Simulation summary

compound; symmetry; theory; result
SrY2Cl8; P4/mmm; vdW-DF-C09; "G_VRH 17.64 GPa; VRH Young's modulus 46.58 GPa; second-order elastic constant C11 113.0 GPa; second-order elastic constant C12 22.08 GPa; second-order elastic constant C13 16.82 GPa"
In2SSe2; R-3m; PET-OMAD-S+D3(BJ) (machine-learned potential); "G_VRH 24.18 GPa; VRH Young's modulus 62.19 GPa; second-order elastic constant C11 106.8 GPa; second-order elastic constant C12 42.91 GPa; second-order elastic constant C13 27.01 GPa; second-order elastic constant C33 56.49 GPa"
ordered CaS0.25Se0.75; Cmmm; DFT-r2SCAN; "G_VRH 37.64 GPa; VRH Young's modulus 91.69 GPa; polycrystalline Poisson's ratio ν (Hill average) 0.218; longitudinal wave velocity of the polycrystalline aggregate 5.463 km/s; isotropic aggregate VS 3.280 km/s"
Pt4Ag3; I4/mmm; SevenNet-l3i5 (machine-learned potential); "G_VRH 38.81 GPa; VRH Young's modulus 108.6 GPa; second-order elastic constant C11 296.9 GPa; second-order elastic constant C12 106.3 GPa; second-order elastic constant C13 152.4 GPa; second-order elastic constant C33 207.3 GPa"